- Na3LiZn2H8 (P-3m1): r2SCAN meta-GGA d_NN(Zn–H) 1.58 Å, d_NN(Li–H) 1.95 Å, d_NN(Na–H) 2.14 Å
- SrB₂S₃O₁₃ (Pnma): r2SCAN meta-GGA magnitude of e²qQ/h at the B site 0.686 MHz, highest zero-field quadrupole resonance frequency of the B nuclei 0.348 MHz
- LaMnIn₄ (Pmma): r2SCAN meta-GGA largest magnetic moment from the spin density integrated over an atomic sphere 3.59 μB
- ordered Cs₀.₅Li₀.₅Te (I4̄2d): r2SCAN+rVV10 unscreened free-carrier plasma energy ħω_p 3.08 eV, minimum unscreened plasma energy over polarizations 0.05 eV, ħω of the lowest plasmon 1.82 eV, transparency window width above the plasmon energy 0.17 eV, solar energy absorption of an opaque layer 62 %, luminous transmittance of a 10 nm thick film 84 %
- Zr₅Fe₄Ir (P4/mmm): r2SCAN meta-GGA volume dependence of the magnetic moment, ∂ln m/∂ln V 2.91
- C9H8F7NSi (P-1): r2SCAN+rVV10 shifted to the HSE06 gap refractive index at 589 nm in a direction 56° from the a axis 1.48, refractive index at 589 nm in a direction 35° from the a axis 1.70, RI at 589 nm (vibration direction 27° from b) 1.72
- ordered CuAlSe₁.₅S₀.₅ (C2), nitrogen atom occupying a selenium lattice site (N_Se), growth environment most conducive to this defect, lattice site 4c (0.25, 0.73, 0.75): r2SCAN with HSE06 band edges (remark: further charges may be stable) formation energy (charge 0, Fermi level at VBM) 2.23 eV, formation energy (charge -1, Fermi level at VBM) 2.73 eV
- In₂AlNP₂ (I4̄m2): PET-OMAD-S (machine-learned potential) elastic modulus C44 50.90 GPa, Poisson's ratio (Voigt–Reuss–Hill average) 0.299, Vickers hardness H_V from an empirical formula 6.145 GPa, v_L (polycrystal) 5.572 km/s, transverse sound velocity v_t of the polycrystalline aggregate 2.984 km/s, Debye temperature from elastic constants 364.7 K
- Bi3AsSe3Te3 (R3m): r2SCAN+rVV10 enthalpy of formation -0.27 eV/atom
- Ag₂ScZr₂S₆ (P3̄1m): r2SCAN meta-GGA EFG V_zz (Ag) -0.96 ×10²¹ V/m², electric field gradient asymmetry η at the silver nucleus 0.00, EFG V_zz (Sc) -0.74 ×10²¹ V/m², electric field gradient asymmetry η at the scandium nucleus 0.00, magnitude of e²qQ/h at the Sc site 3.96 MHz, highest zero-field quadrupole resonance frequency of the Sc nuclei 0.848 MHz
- Cu₂Ge(PO₄)₂(OH)₂·4H₂O (P2₁/c): HSE06 hybrid DFT size of the largest magnetic moment inside any copper atomic sphere 0.79 μB
- ZrRh₅Zn₂ (I4/mmm): r2SCAN meta-GGA CIE L* 84, a* 0.00, b* value 3, CIELAB chroma C* 3
- LaYAl₂O₆ (P4/mmm): mBEEF (remark: doubtful) orientationally averaged effective hole mass (harmonic average) 0.901 m_0
- CoGaRhS₄ (P4₁22): r2SCAN meta-GGA Bader partial charge averaged over Co sites 0.81 e, Bader partial charge averaged over Ga sites 1.19 e, Bader partial charge averaged over Rh sites 0.63 e, Bader partial charge averaged over S sites -0.66 e
- Zr₄NiPd (I422): DFT (PBEsol) enthalpy of formation -0.41 eV/atom
- K₄TlPu₃Se₈ (R3̄m): r2SCAN+rVV10 mean K Bader volume 21.6 Å^3, mean Tl Bader volume 25.6 Å^3, mean Pu Bader volume 21.3 Å^3, mean Se Bader volume 37.8 Å^3
- Ti₂MoC₂ (C2/m): r2SCAN meta-GGA K_0 196 GPa
- AsOBr (C2): r2SCAN+rVV10 band gap pressure coefficient -143 meV/GPa, calculated band gap volume deformation potential 1.82 eV, calculated rate of change of the minimum vertical gap with the natural logarithm of volume 1.82 eV, bulk modulus of elasticity 12.7 GPa
- ordered Ge₀.₅Si₀.₅ (C2/m): r2SCAN meta-GGA Bader partial charge averaged over Ge sites -0.27 e, Bader partial charge averaged over Si sites 0.27 e
- Cs₂CuMnI₆ (I4/mmm): r2SCAN+U+rVV10 magnetic polarization J 0.12 T
- ZrPo (P6₃/mmc): r2SCAN meta-GGA Bader partial charge averaged over Zr sites 1.23 e, Bader partial charge averaged over Po sites -1.23 e
- cubic ZnSe (110) on trigonal CaMg₂Sb₂ (0001): r2SCAN+rVV10 work of separation 0.640 J/m², shortest nearest-neighbour distance across the interface 2.55 Å, interface dipole potential step ΔV 1.04 eV
- La₃AlCrSe₇ (P1): r2SCAN+rVV10 mass per unit volume 5.69 g/cm³
- alpha-Al₂O₃ (R3̄c), fluorine-nitrogen pair (F_O–N_O): HSE06 hybrid DFT E_b (E_F = E_v + E_g/2, > 0 is attractive) 0.73 eV, E_b (n-type limit, E_F = E_c, > 0 is attractive) -0.06 eV, E_b (neutral pair from neutral constituents, > 0 is attractive) 5.84 eV